At the r²SCAN level, MgMoO4 (magnesium molybdate) (P-1) shows a conventional cell volume (Z = 2) of 130.8 Å³.